Within GGA-PBEsol, the (110) surface of SrMgLaIn (space group P4mm) (8.4 Å film) is found to have a work function of 3.09 eV.
Within r²SCAN, Sc8Ni2Ru (space group #12) is found to have an absorption of a small sphere in water (400 to 700 nm) of 13 μm²/μm³ and an absorption of a small sphere in water (700 to 1350 nm) of 5.6 μm²/μm³.
Within WC, LaO2 (space group #71) is found to have a volume of 16.3 Å³ per atom.
Within r²SCAN, YWN2 (space group #62) is found to have a wavelength (dip in reflectance) of 540 nm and a reflectance (dip in reflectance) of 33 %.
Within r2SCAN+SOC, AgAu7CuSn2 (space group #8) is found to have a density of states within about 0.4 eV of the Fermi level of 0.311 states/eV per atom.
Within r²SCAN, Mg2Pd4AuSb (space group R-3m) is found to have a unscreened plasma energy of free electrons of 5.40 eV, a least unscreened plasma energy over polarisations of 4.46 eV, a lowest plasmon of 13.45 eV, a plasmonic quality −ε1/ε2 at 633 nm of 0.51, a sunlight absorbed by an opaque piece of 36 % and a daylight through a 10 nm film of 42 %.
Within r²SCAN, the (100) surface of Ag2HgSiSe2S2 (space group C2) (ending in half a plane of Ag over Se) is found to have a surface energy of 0.27 J/m².
PtPd7 (space group #65) (-1.5% uniaxial strain along [001]) was studied in r²SCAN, where its lattice constant a equals 5.558 Å, its lattice constant b equals 11.14 Å, its lattice constant c equals 3.871 Å, its density equals 13.02 g/cm³, its mean distance to the nearest neighbour equals 2.757 Å and its shortest distance from Pd to its first shell of neighbours equals 2.755 Å.
Ca12MgAg6 (space group #204) was studied in r²SCAN, where its plasma frequency equals 2.88 eV, its rms Fermi velocity equals 3.49 ×10⁵ m/s and its resistivity times mean free path equals 22.4 ×10⁻¹⁶ Ω m².
LaNi2Au (space group #51) was studied in r²SCAN, where its states at Fermi level with spin-orbit coupling equals 0.48 per eV per atom.
R-3 ZnPdF6(0001) on R-3c Al2O3(0001), fit 2 was studied in r2SCAN+rVV10 with HSE06 band edges, where its valence offset (film less substrate) equals -2.11 eV and its conduction offset (film less substrate) equals -6.40 eV.
Pnma Ru2Si(010) on C2/m SrBi2O4(100) was studied in r2SCAN+rVV10 (remark: this method failed a lab check: work of separation), where its work of separation equals 1.01 J/m².